Calculated properties

Cu2CrInO4 (space group C2/m) by PET-OMat-S (machine-learned potential) (remark: not the ground state) => unit cell volume (Z = 2) 205.5 Å³
intermetallic Co₄PdPt₃ (space group P6̄m2) by MACE-MPA-0 (machine-learned potential) => unit cell volume (8 atoms) 109.2 Å³, volume per atom 13.65 Å³
CuCd₂GaSe₄ (copper cadmium gallium selenide) (space group Pmn2₁) by GGA-PBEsol => unit cell volume 395.4 Å³, number of atoms in the cell 16
LaYAl₂O₆ (lanthanum yttrium aluminum oxide) (space group I4̄2m) by SevenNet-0 (machine-learned potential) => unit cell volume (20 atoms) 215.0 Å³
CsS₂O₆ (space group Fd3̄m) by MACE-MPA-0 (machine-learned potential) => unit cell volume (72 atoms) 825.6 Å³
SnO₂ (tin(IV) oxide) (space group Ama2) by r²SCAN => unit cell volume 544.2 Å³, number of atoms in the cell 24
ReSnS₂Se₂ (space group P6̄m2) by SCAN+rVV10 => unit cell volume (6 atoms) 129.4 Å³
FeNbO₄ (ferric niobate) (space group I4̄m2) by MACE-MPA-0 (machine-learned potential) (remark: not the ground state) => unit cell volume 155.4 Å³, number of formula units Z 2
InAl₃N₄ (indium aluminum nitride) (space group Cm) by PET-OMAD-S (machine-learned potential) => unit cell volume 186.4 Å³, number of formula units Z 2
RhGeO₄ (space group Cmmm) by GGA-PBEsol => unit cell volume (Z = 2) 119.0 Å³
HfZr₃O₈ (hafnium zirconium oxide) (space group P4̄m2) by GGA-PBE => unit cell volume 138.1 Å³, number of atoms in the cell 12
Na₂SrO₂ (sodium strontium oxide) (space group P3̄m1) by mBEEF (remark: doubtful: the cell isn't fully relaxed) => unit cell volume 75.74 Å³, number of atoms in the cell 5
CoAsS (cobalt arsenide sulfide) (space group Pmn2₁) by r²SCAN+rVV10 => unit cell volume (6 atoms) 87.30 Å³, volume per atom 14.55 Å³
intermetallic LiSc (space group P4/mmm) by r²SCAN+D3(BJ) (remark: doubtful: it relaxed to a cell whose proportions differ from the given one's by over 8%) => unit cell volume (Z = 4) 174.2 Å³
Ti3B2 (space group Pmn21) by r²SCAN => unit cell volume (80 atoms) 956.8 Å³
YNbO₄ (yttrium orthoniobate) (space group I4₁/amd) by PET-MAD-S 1.6 (machine-learned potential) => unit cell volume 349.2 Å³, number of formula units Z 4
CdCl₂ (cadmium dichloride) (space group R3̄m) by DFT-LDA => unit cell volume (hexagonal axes, 9 atoms) 200.0 Å³, volume per atom 22.23 Å³
MoCrLaCaO₆ (space group Pc) by r²SCAN+U => unit cell volume 239.4 Å³, number of formula units Z 2
Na₃GdI₆ (sodium gadolinium iodide) (space group P2₁/c) by r²SCAN+rVV10 => unit cell volume (Z = 2) 730.2 Å³
C₁₃H₁₄Cl₂F₆N₃P (space group P1̄) by r²SCAN+rVV10 => unit cell volume 786.2 Å³, number of formula units Z 2
GdIrO3 (space group R-3) by r²SCAN => unit cell volume (hexagonal axes) 388.2 Å³, number of formula units Z 6, volume per atom 12.94 Å³
Sc₆UN₈ (scandium uranium nitride) (space group Fm3̄m) by r²SCAN => unit cell volume 759.6 Å³, number of formula units Z 4
Rb₂NaYB₂O₆ (space group P3̄m1) by HSE => unit cell volume 168.1 Å³, number of formula units Z 1
Sr2Ni3 (space group Immm) by BLYP => unit cell volume (Z = 2) 216.7 Å³, volume per atom 21.67 Å³